Calculated properties

| compound | space group | method | maximum spin moment within an atomic sphere [μB] |
|---|---|---|---|
| Y2CoIr4P3 | P-4m2 | r2SCAN meta-GGA | 1.72 |